[DFT-PBEsol] In2CdTe2 [P21/m, No. 11]: average distance from the Cd site to its 5 nearest neighbors = 2.907 Å